Simulation summary

hexagonal Ba(BF$_4$)(PF$_6$) (P$\bar{6}$2m, hexagonal) was studied in DFT (r2SCAN), where its B equals 39 GPa.
Within DFT (r2SCAN), hexagonal CsPb(CO$_3$)F (P$\bar{6}$m2, hexagonal) is found to have a B of 49 GPa.
cubic TiW$_3$N$_4$ (Pm$\bar{3}$m, cubic) was studied in DFT (r2SCAN), where its B equals 359 GPa.